Calculations on Si (001) with a Ti₃SiC₂ overlayer with r²SCAN with HSE06 band edges (remark: this method failed its lab check) yield an n-type Schottky barrier of 0.46 eV and a p-type Schottky barrier of 0.66 eV.
With r²SCAN+rVV10 with HSE06 band edges, we obtain for the CoAl (110)/Al-terminated LiAlO₂ (101) interface an n-type Schottky barrier of 2.86 eV.
With r²SCAN+rVV10 with HSE06 band edges, we obtain for Pt (111)/CdAs₂ (110) (remark: this method failed a lab check: a barrier's change between two metals on one substrate) an n-type Schottky barrier of 0.0109 eV and a p-type Schottky barrier of 0.898 eV.
Calculations on Cu2As on 4H-SiC(0001) with r²SCAN with HSE06 band edges (remark: this method failed its lab check) yield an n-type Schottky barrier of 1.30 eV and a p-type Schottky barrier of 1.84 eV.
With r²SCAN with HSE06 band edges, we obtain for Si (001) with a VSi₂ overlayer, with Ag segregated at the interface (remark: this method failed its lab check) an n-type Schottky barrier of 0.60 eV and a p-type Schottky barrier of 0.52 eV.
Calculations on SiGe (001) with a ZrC overlayer with r²SCAN with HSE06 band edges (remark: this method failed its lab check) yield an n-type Schottky barrier of 0.58 eV and a p-type Schottky barrier of 0.45 eV.
Calculations on Ge (110) with a TiPdGe overlayer with r²SCAN with HSE06 band edges (remark: this method failed its lab check) yield an n-type Schottky barrier of 0.51 eV and a p-type Schottky barrier of 0.14 eV.
With r²SCAN+rVV10 with HSE06 band edges, we obtain for the Sr (111)/LaAlO₃ (112̄0) interface an n-type Schottky barrier of 0.88 eV.
Calculations on F-terminated diamond (111) with an YCu₂ overlayer with r²SCAN with HSE06 band edges (remark: this method failed its lab check) yield an n-type Schottky barrier of 0.36 eV and a p-type Schottky barrier of 4.93 eV.
With r²SCAN with HSE06 band edges, we obtain for InAlAs₂ (110) with a FeAl overlayer (remark: this method failed a lab check: a barrier's change between two contacts on one III–V crystal; this method failed a lab check: a barrier's change between two nitrides or other such compounds on Si or Ge) an n-type Schottky barrier of 0.31 eV and a p-type Schottky barrier of 1.05 eV.
With r²SCAN+rVV10 with HSE06 band edges, we obtain for Ti₂InN (0001)/BaS (100), lattice match 2 (remark: this method failed a lab check: a barrier's change between two metals on one substrate) an n-type Schottky barrier of -0.0102 eV and a p-type Schottky barrier of 3.08 eV.
With r²SCAN with HSE06 band edges, we obtain for InP (110) with a W₂B overlayer (remark: this method failed its lab check) an n-type Schottky barrier of 0.22 eV and a p-type Schottky barrier of 1.11 eV.
With r²SCAN+rVV10 with HSE06 band edges, we obtain for Sr₃SnO (110)/rhombohedral BaTiO₃ (112̄0) (remark: this method failed a lab check: a barrier's change between two metals on one substrate) an n-type Schottky barrier of 0.198 eV and a p-type Schottky barrier of 3.47 eV.
With r²SCAN with hybrid band edges, we obtain for amorphous Al0.5B0.5O0.91N0.39 on 4H-SiC (remark: a learned potential made the glass; this method failed a lab check: barrier for electrons) a ΔE_c (Al₀.₅B₀.₅O₀.₉₁N₀.₃₉ relative to 4H-SiC) of 1.382 eV.
With r²SCAN+rVV10 with HSE06 band edges, we obtain for SnO monolayer contacted by NiTe₂ (remark: this method failed a lab check: a barrier's change between two contacts, against spectra) an n-type Schottky barrier of 2.06 eV and a p-type Schottky barrier of 1.929 eV.
With r²SCAN+rVV10 with HSE06 band edges, we obtain for Be (0001)/BaZrO₃ (110) (remark: this method failed a lab check: a barrier's change between two metals on one substrate) an n-type Schottky barrier of 0.288 eV and a p-type Schottky barrier of 4.39 eV.